Compound; Space group; Theory; Result
FeNi2; C2/m, monoclinic; r²SCAN; "Fe–Ni nearest-neighbor distance 2.44 Å; nearest-neighbour Ni–Ni distance 2.49 Å"
CoSi2; Cmce; r²SCAN; Co–Si nearest-neighbor distance 2.31 Å